First-principles data

Within PBEsol, orthorhombic V₆AlGe (Amm2, no. 38) is found to have a lowest optical phonon at the zone centre (negative if imaginary) of 90.34 cm⁻¹, an electron-phonon coupling constant λ of 0.465 and an electrons' mean free path at 300 K of 2.254 nm.
A15 Cr₃Pt (at p = 4.5 GPa) was studied in PBEsol, where its lowest optical phonon at the zone centre (negative if imaginary) equals 89.04 cm⁻¹.
Within r2SCAN, tetragonal Zr₄CrZn₃ (P4/mmm, no. 123) is found to have an energy of formation of -0.19 eV per atom.
Within PBEsol, cubic MgBe₃Se₄ (P-43m, no. 215) is found to have a hole mass (harmonic mean over directions) of 0.429 m_e.
Within r²SCAN+rVV10, tetragonal Cd₂GeSiAs₄ (I-4, no. 82) is found to have a rms displacement along one axis at 0 K (Cd) of 0.046 Å, a rms displacement along one axis at 0 K (Ge) of 0.042 Å, a rms displacement along one axis at 0 K (Si) of 0.049 Å and a rms displacement along one axis at 0 K (As) of 0.042 Å.
Within r²SCAN+rVV10, a SnSe₂(0001) [P-3m1]/GeTe(11-20) [R3m] junction is found to have a work of separation of 0.31 J/m², a shortest distance across of 3.18 Å and an interface dipole of 0.77 eV.
The (10-11) surface plane of rhombohedral V₃Cr₃Ga₂ (R32, no. 155) (terminated by half a plane of Cr over VCrGa) was studied in r2SCAN, where its moment within spheres of topmost atoms (Cr) equals 3.43 μB and its moment within spheres of topmost atoms (V) equals 1.81 μB.
Within r²SCAN+rVV10, orthorhombic Ca₅Ga₂Sb₆ (Pbam, no. 55) is found to have a volume of 28.7 Å³ per atom.
Within r2SCAN, orthorhombic SrZn₂AsN (Cmcm, no. 63) is found to have an electron density of states mass of 1.0 m_e, an effective density of conduction states at 300 K of 2.6e+19 per cm³, a distance to the next conduction band of 0.00 eV, a hole mass of 0.20 m_e, a hole density of states mass of 0.51 m_e and an effective density of valence states at 300 K of 9.2e+18 per cm³.
monoclinic AcPuN₂Br (P2₁/m, no. 11) was studied in r²SCAN shifted to the HSE06 gap, where its computed onset above band gap equals 0.00 eV, its onset of direct absorption at 10 per μm equals 1.90 eV and its efficiency of an ideal solar cell 0.5 μm thick by direct absorption equals 25.2 %.
Within optB88-vdW, the (10-10) surface of Hf2Se (P63/mmc) (11.8 Å film) is found to have a density of states within about 0.2 eV of the Fermi level of 0.748 states/eV per atom.
Within r²SCAN+rVV10, monoclinic PdSO₃ (P2₁/m, no. 11) is found to have a layer thickness between outermost nuclei of 3.66 Å, a layer spacing in the crystal of 5.06 Å and a shortest contact between layers of 2.95 Å.
YHf2Ga4 (I4/mmm) was studied in r2SCAN, where its states at Fermi level with spin-orbit coupling equals 0.57 per eV per atom.
Within r²SCAN+rVV10, rhombohedral Y₃In₃USe₈ (R-3m, no. 166) is found to have an energy of formation of -1.49 eV per atom.
orthorhombic ZrCl₃Br (Pmn2₁, no. 31) was studied in MACE-MPA-0+D3(BJ) (machine-learned potential), where its volume equals 34.9 Å³ per atom.
Within r²SCAN+rVV10 with HSE06 band edges, a Cu-site vacancy in rhombohedral CuSbS₃ (R-3, no. 148) (at the defect's most favorable μ limit) is found to have a formation energy with Fermi level at valence band top (charge 0) of 0.63 eV and a formation energy with Fermi level at valence band top (charge -1) of 1.48 eV.